tetragonal CsRbHgO2 (I4mm, #107) by AM05 => unit cell volume 259.2 Å³, number of atoms in the cell 10, volume per atom 25.93 Å³
rhombohedral TiFe3O6 (R3, #146) by DFT-PBE => unit cell volume (hexagonal axes) 309.0 Å³, number of formula units Z 3
Sc2CuGa3 (P3m1) by MACE-MPA-0 (machine-learned potential) => unit cell volume 104.7 Å³, number of formula units Z 1
tetragonal MnFePtNi9 (P4mm, #99) by PET-OMat-S (machine-learned potential) => unit cell volume 137.7 Å³, number of formula units Z 1
tetragonal CaBeF4 (I4_1/a, #88) by DFT-r2SCAN => unit cell volume (Z = 4) 259.2 Å³
trigonal AgGaP2Se6 (P-31c, #163) by DFT-r2SCAN => unit cell volume 496.8 Å³, number of formula units Z 2, volume per atom 24.84 Å³
ErCuGe (P63mc) by DFT-r2SCAN => unit cell volume 109.0 Å³, number of atoms in the cell 6
beta-tin Si (I41/amd) by DFT-PBEsol => unit cell volume 60.06 Å³, number of atoms in the cell 4
orthorhombic Mg2TiAl (F222, #22) by rev-vdW-DF2 (remark: doubtful: it relaxed to a cell whose proportions differ from the given one's by over 8%) => unit cell volume (Z = 4) 297.5 Å³
triclinic Sn3Si5 (P1, #1) by PET-OMAD-S (machine-learned potential) => unit cell volume 199.3 Å³, number of formula units Z 1
orthorhombic ScTa3Re2 (Imm2, #44) by DFT-r2SCAN => unit cell volume (Z = 2) 215.6 Å³, volume per atom 17.97 Å³
trigonal InB5N2Sb4 (P3m1, #156) by DFT-PBEsol => unit cell volume 190.8 Å³, number of formula units Z 1
rhombohedral Ca3GeN3 (R-3, #148) by r2SCANh => unit cell volume (hexagonal axes, Z = 6) 674.5 Å³, volume per atom 16.06 Å³
cubic NiAgGaAl (F-43m, #216) by GAM => unit cell volume 232.4 Å³, number of formula units Z 4
Mg5Zn3S8 (R3m) by DFT-PBE => unit cell volume (hexagonal axes) 843.2 Å³, number of formula units Z 3, volume per atom 17.57 Å³
TiNbC2 (R-3m) by DFT-r2SCAN => unit cell volume (hexagonal axes, 12 atoms) 128.5 Å³, volume per atom 10.71 Å³
half-Heusler ThRhSb by optB86b-vdW => unit cell volume (Z = 4) 298.8 Å³
hexagonal EuCrSi3 (P6_3mc, #186) by PBE+U => unit cell volume 173.4 Å³, number of atoms in the cell 10
orthorhombic Cu2V2O7 (Fdd2, #43) by DFT-r2SCAN => unit cell volume 1124 Å³, number of formula units Z 8, volume per atom 12.77 Å³
rhombohedral Mg6WTeO12 (R-3, #148) by PET-OMAD-S (machine-learned potential) => unit cell volume (hexagonal axes, 60 atoms) 669.5 Å³
Sr2AuAs (Fm-3m) by WC => unit cell volume (16 atoms) 423.5 Å³, volume per atom 26.47 Å³
rock salt CsH (Fm-3m, #225) by DFT-r2SCAN => unit cell volume (Z = 4) 259.2 Å³
orthorhombic C2N2 (Pbca, #61) by r2SCAN+D3(BJ)-ATM => unit cell volume 263.4 Å³, number of atoms in the cell 16
RuIrAgCu (P3m1) by PET-MAD-S 1.6 (machine-learned potential) => unit cell volume (Z = 1) 56.97 Å³
orthorhombic ZrIrSi (Pnma, #62) by PET-OMAD-S (machine-learned potential) => unit cell volume (12 atoms) 189.3 Å³
LuMnGa (P-62m) by DFT-r2SCAN => unit cell volume (9 atoms) 173.3 Å³
CaHfN2 (I41/amd) by DFT-PBEsol => unit cell volume 202.8 Å³, number of formula units Z 4
rhombohedral Zr2Ti2CN3 (R3m, #160) by DFT-PBEsol => unit cell volume (hexagonal axes, 24 atoms) 258.6 Å³
tetragonal Sr2Ca2Ru4SiGe3 (I4mm, #107) by DFT-PBEsol => unit cell volume 510.2 Å³, number of formula units Z 2, volume per atom 21.26 Å³
CaLaFeSbO6 (P21) by r2SCAN+U => unit cell volume 253.2 Å³, number of atoms in the cell 20
Ba2PSbO6 (Fm-3m) by SevenNet-l3i5+D3(BJ) (machine-learned potential) => unit cell volume 529.0 Å³, number of atoms in the cell 40, volume per atom 13.23 Å³
tetragonal TiAuGa2 (P4/mmm, #123) by DFT-r2SCAN => unit cell volume 63.52 Å³, number of atoms in the cell 4